BaFeZnF6 (P312) was studied in PBEsol, where its volume of the conventional unit cell equals 140.4 Å³ and its number of formula units Z equals 1.
Within r2SCAN, Mg2TiO4 (Imma) is found to have a volume of the conventional unit cell of 598.6 Å³ and a number of formula units Z of 8.
Within r2SCAN, H4CoO2Cl2 (C2/m) is found to have a volume of the conventional unit cell (18 atoms) of 215.7 Å³.
Cs2Au2I3Cl3 (Fmm2) was studied in BLYP+D3, where its volume of the conventional unit cell equals 1600 Å³ and its number of formula units Z equals 4.
ZrNbAl (I4/mmm) was studied in HSE12s, where its volume of the conventional unit cell (12 atoms) equals 231.5 Å³ and its volume per atom equals 19.29 Å³.
Within r2SCAN, Hf2MnSi2 (P4/mbm) is found to have a volume of the conventional unit cell (10 atoms) of 163.4 Å³ and a volume per atom of 16.34 Å³.
Within r²SCAN+rVV10, Sn4TeS3 (R3) is found to have a volume of the conventional unit cell (hexagonal axes) of 688.1 Å³, a number of formula units Z of 3 and a volume per atom of 28.67 Å³.
Within HSE06, CuGe2As3 (Imm2) is found to have a volume of the conventional unit cell of 265.5 Å³, a number of atoms in the cell of 12 and a volume per atom of 22.12 Å³.
KCuS (Cmcm) was studied in WC, where its volume of the conventional unit cell (Z = 4) equals 255.0 Å³ and its volume per atom equals 21.25 Å³.
GaBAsSb (Pmm2) was studied in PBE, where its volume of the conventional unit cell (Z = 1) equals 84.35 Å³ and its volume per atom equals 21.09 Å³.
Rh2Sn (Pnma) was studied in r2SCAN, where its volume of the conventional unit cell (Z = 4) equals 188.8 Å³.
Within PET-OMat-S (machine-learned potential), GeSi7 (Cmm2) is found to have a volume of the conventional unit cell of 350.9 Å³ and a number of formula units Z of 2.
Within MACE-MPA-0 (a learned potential that was trained on PBE), at its own relaxed structure and not DFT's, ErPt2 (Fd-3m) is found to have a volume of the conventional unit cell of 449.0 Å³ and a number of formula units Z of 8.
Sr3Hf2O7 (Cmcm) was studied in r2SCAN, where its volume of the conventional unit cell equals 699.8 Å³, its number of formula units Z equals 4 and its volume per atom equals 14.58 Å³.
Within r²SCAN+U, LiAgPuCl6 (P-31c) is found to have a volume of the conventional unit cell (18 atoms) of 449.5 Å³.
Within rev-vdW-DF2, GeSi3O8 (C2) is found to have a volume of the conventional unit cell of 320.8 Å³, a number of atoms in the cell of 24 and a volume per atom of 13.37 Å³.
Nb6OsAl (Pm-3) was studied in r2SCAN, where its volume of the conventional unit cell (Z = 1) equals 137.4 Å³.
Al6C3N2 (R-3m) was studied in r2SCAN, where its volume of the conventional unit cell (hexagonal axes) equals 368.6 Å³ and its number of atoms in the cell equals 33.
Within PBEsol, Ti4AlC2Sb (P-6m2) is found to have a volume of the conventional unit cell (Z = 1) of 112.9 Å³.
MnP-type VS was studied in r2SCAN, where its volume of the conventional unit cell equals 108.1 Å³ and its number of atoms in the cell equals 8.
Within r2SCAN, CaGeN (P4/nmm) is found to have a volume of the conventional unit cell (6 atoms) of 95.15 Å³.
CuPtS2 (I41/amd) was studied in r²SCAN+rVV10, where its volume of the conventional unit cell equals 246.2 Å³ and its number of atoms in the cell equals 16.
GaYO3 (P3m1) was studied in PBEsol, where its volume of the conventional unit cell (5 atoms) equals 61.75 Å³.
La10CuAu (I4/mmm) was studied in r²SCAN+rVV10+SOC, where its volume of the conventional unit cell equals 764.9 Å³ and its number of formula units Z equals 2.
Within r2SCAN, Sr2Au2PAs (P-6m2) is found to have a volume of the conventional unit cell of 144.1 Å³ and a number of atoms in the cell of 6.
Within r2SCAN, Sc4CP2 (Pbam) is found to have a volume of the conventional unit cell (Z = 2) of 250.9 Å³.
Within r²SCAN+U+rVV10, Tl3Fe2Br2Cl7 (Cm) is found to have a volume of the conventional unit cell (Z = 2) of 724.1 Å³.
Within PBE, MgMnTe2 (Pmn21) (remark: not the ground state) is found to have a volume of the conventional unit cell (8 atoms) of 266.6 Å³.
Li3Nb4O12 (P1) was studied in r2SCAN, where its volume of the conventional unit cell (19 atoms) equals 215.3 Å³.
wolframite-type InNbO4 was studied in HSEsol, where its volume of the conventional unit cell equals 141.0 Å³, its number of atoms in the cell equals 12 and its volume per atom equals 11.75 Å³.
Within AM05, Ba3GeO (Pm-3m) is found to have a volume of the conventional unit cell (5 atoms) of 153.3 Å³.
Within PET-OMat-S (machine-learned potential), Cu10SnGe (C2/m) is found to have a volume of the conventional unit cell of 312.9 Å³ and a number of formula units Z of 2.